First-principles data

Ag1 Al1 Ga1 Hg1 O4 (P3m1), 1 + 1 superlattice / GGA-PBEsol / ΔH_f -1.6 eV per atom
C6 Nb1 Ti5 (P-3m1) / GGA-PBEsol / ΔH_f -0.9 eV per atom
SrMg3Zn2 (P6/mmm) / r²SCAN / ΔH_f -0.2 eV per atom
Hf2IrAl8 (P4/mmm) / r²SCAN / ΔH_f -0.5 eV per atom
Ga1 Pa1 Zn1 (P63/mmc) / r²SCAN / ΔH_f -0.3 eV per atom
KCuAl2Cl8 (R-3) / r2SCAN+rVV10 / ΔH_f -1.7 eV per atom
Ca1 Cd2 Cs2 S4 (C2/m) / DFT-LDA (remark: doubtful: it includes the strain energy of another functional's geometry) / ΔH_f -1.3 eV per atom
Ru4PdGa5 (P4/mmm) / TM (remark: doubtful: it includes the strain energy of another functional's geometry) / ΔH_f -0.5 eV per atom